DFT results

With r2SCAN with HSE06 band edges, we obtain for Ag on Dy's site in Dy3AgGeS7 (P63) (remark: further charges may be stable; 4f levels left out) a charge-state transition level (−/2−) referenced to the VBM of 0.98 eV, a charge-state transition level (−/2−) under the CBM of 1.95 eV, a charge-state transition level (2−/4−) referenced to the VBM of 2.73 eV and a charge-state transition level (2−/4−) under the CBM of 0.19 eV.